First-principles data

When MnNiPdAl (F-43m) is calculated with r2SCAN, the distance between the nearest manganese and palladium atoms is 2.59 Å and the distance between the nearest nickel and aluminum atoms is 2.59 Å.
We ran r2SCAN on Na8TiAs4 (Fd-3m) and found that its distance between the nearest titanium and arsenic atoms is 2.50 Å, its distance between the nearest sodium and titanium atoms is 2.97 Å and its distance between the nearest sodium and arsenic atoms is 3.00 Å.
We ran r2SCAN+U on BaFeRhO6 (P312) and found that its distance between the nearest iron and oxygen atoms is 1.86 Å, its distance between the nearest rhodium and oxygen atoms is 1.94 Å and its distance between the nearest barium and oxygen atoms is 2.67 Å.
When Mg3Zr2NbN6 (C2/m) is calculated with r2SCAN, the distance between the nearest niobium and nitrogen atoms is 2.15 Å, the distance between the nearest zirconium and nitrogen atoms is 2.21 Å and the distance between the nearest magnesium and nitrogen atoms is 2.22 Å.
We ran r2SCAN on CoPdSc4 (C2/c) and found that its distance between the nearest scandium and cobalt atoms is 2.60 Å and its distance between the nearest scandium and palladium atoms is 2.82 Å.
We ran r2SCAN+rVV10 on AgScSn2Te4 (P2/m) and found that its distance between the nearest scandium and tellurium atoms is 2.96 Å, its distance between the nearest silver and tellurium atoms is 2.99 Å and its distance between the nearest tin and tellurium atoms is 3.10 Å.
We ran r2SCAN+U on Li4MnO12SnW2 (P1) and found that its distance between the nearest manganese and oxygen atoms is 1.82 Å, its distance between the nearest tungsten and oxygen atoms is 1.83 Å, its distance between the nearest lithium and oxygen atoms is 1.93 Å and its distance between the nearest tin and oxygen atoms is 2.00 Å.
We ran r2SCAN on Ca2Pt3Cu (R-3m) and found that its distance between the nearest platinum and copper atoms is 2.62 Å and its distance between the nearest calcium and platinum atoms is 3.04 Å.
When Y3Co7Cu2 (R-3m) is calculated with r2SCAN, the NN Co–Co separation is 2.43 Å, the distance between the nearest cobalt and copper atoms is 2.49 Å, the distance between the nearest yttrium and copper atoms is 2.83 Å and the distance between the nearest yttrium and cobalt atoms is 2.86 Å.
We ran r2SCAN on ZrTiMn4 (C2/m) and found that its NN Mn–Mn separation is 2.45 Å, its distance between the nearest titanium and manganese atoms is 2.85 Å and its distance between the nearest zirconium and manganese atoms is 2.92 Å.
We ran r2SCAN+rVV10 on Cs3KAu2Sb2 (Pm) and found that its distance between the nearest gold and antimony atoms is 2.65 Å, its distance between the nearest potassium and gold atoms is 3.55 Å and its distance between the nearest cesium and gold atoms is 3.66 Å.
We ran r2SCAN on Cr8Cu3GeS16 (R3m) and found that its distance between the nearest copper and sulfur atoms is 2.26 Å, its distance between the nearest germanium and sulfur atoms is 2.26 Å and its distance between the nearest chromium and sulfur atoms is 2.34 Å.
We ran r2SCAN on Co2HfGa (P4/mmm) and found that its distance between the nearest cobalt and gallium atoms is 2.61 Å and its distance between the nearest cobalt and hafnium atoms is 2.61 Å.
We ran r2SCAN+rVV10 on Br8Ca2PuTl (P2/m) and found that its distance between the nearest calcium and bromine atoms is 2.84 Å, its distance between the nearest plutonium and bromine atoms is 2.85 Å and its distance between the nearest thallium and bromine atoms is 3.17 Å.
When As2AuGd (Pnma) is calculated with r2SCAN, the NN As–As separation is 2.57 Å, the distance between the nearest gold and arsenic atoms is 2.72 Å and the distance between the nearest gadolinium and arsenic atoms is 2.94 Å.
When GeSi2As3 (C2/m) is calculated with r2SCAN+rVV10, the NN Si–Si separation is 2.34 Å, the distance between the nearest silicon and arsenic atoms is 2.37 Å and the distance between the nearest germanium and silicon atoms is 2.39 Å.
We ran r2SCAN on Cs4(O2)3 (P1) and found that its NN O–O separation is 1.38 Å and its distance between the nearest cesium and oxygen atoms is 2.92 Å.
When HfNiSi3 (Cmmm) is calculated with r2SCAN, the distance between the nearest nickel and silicon atoms is 2.15 Å and the distance between the nearest hafnium and silicon atoms is 2.85 Å.
When CdF9Mn2Tl3 (P-3m1) is calculated with r2SCAN+U, the distance between the nearest manganese and fluorine atoms is 2.11 Å, the distance between the nearest cadmium and fluorine atoms is 2.22 Å and the distance between the nearest thallium and fluorine atoms is 3.02 Å.
When LiPaCl5 (C2/c) is calculated with r2SCAN+rVV10, the distance between the nearest lithium and chlorine atoms is 2.36 Å and the distance between the nearest protactinium and chlorine atoms is 2.61 Å.
We ran r2SCAN on Ca3ScZn4 (P4/mmm) and found that its NN Zn–Zn separation is 2.87 Å, its distance between the nearest scandium and zinc atoms is 2.89 Å and its distance between the nearest calcium and zinc atoms is 3.11 Å.
When Bi2Ge2Zr5 (Cmce) is calculated with r2SCAN, the NN Ge–Ge separation is 2.74 Å, the distance between the nearest zirconium and germanium atoms is 2.78 Å and the distance between the nearest zirconium and bismuth atoms is 3.01 Å.
We ran r2SCAN on AgAl2Pd (P4/mmm) and found that its distance between the nearest silver and aluminum atoms is 2.69 Å and its distance between the nearest palladium and aluminum atoms is 2.69 Å.
We ran r2SCAN+U on Tl3Zn2CrF9 (C2/m) and found that its distance between the nearest zinc and fluorine atoms is 1.99 Å, its distance between the nearest chromium and fluorine atoms is 2.01 Å and its distance between the nearest thallium and fluorine atoms is 2.82 Å.
When CaMg2Cu2Sn2 (R-3m) is calculated with r2SCAN, the distance between the nearest copper and tin atoms is 2.62 Å, the distance between the nearest magnesium and copper atoms is 2.79 Å and the distance between the nearest calcium and tin atoms is 3.29 Å.
When NiPd2Pt9 (P4/mmm) is calculated with r2SCAN, the distance between the nearest nickel and platinum atoms is 2.70 Å, the NN Pt–Pt separation is 2.70 Å and the distance between the nearest palladium and platinum atoms is 2.76 Å.
We ran r2SCAN on AlCa2Ge4Zn3 (P-4m2) and found that its distance between the nearest zinc and germanium atoms is 2.43 Å, its distance between the nearest aluminum and germanium atoms is 2.59 Å and its distance between the nearest calcium and zinc atoms is 3.26 Å.
When Y2Co17 (R-3m) is calculated with r2SCAN, the NN Co–Co separation is 2.28 Å and the distance between the nearest yttrium and cobalt atoms is 2.95 Å.
We ran r2SCAN on Tl2BeGeS4 (I-4) and found that its distance between the nearest beryllium and sulfur atoms is 2.13 Å, its distance between the nearest germanium and sulfur atoms is 2.24 Å and its distance between the nearest thallium and sulfur atoms is 3.14 Å.
We ran r2SCAN on AlNiY (Pnma) and found that its distance between the nearest nickel and aluminum atoms is 2.47 Å and its distance between the nearest yttrium and nickel atoms is 2.77 Å.
We ran r2SCAN on orthorhombic CaO3Sn and found that its distance between the nearest tin and oxygen atoms is 2.06 Å and its distance between the nearest calcium and oxygen atoms is 2.32 Å.
We ran r2SCAN on Al4Pt3SiSr2 (P-4m2) and found that its distance between the nearest platinum and aluminum atoms is 2.54 Å, its distance between the nearest aluminum and silicon atoms is 2.57 Å and its distance between the nearest strontium and aluminum atoms is 3.29 Å.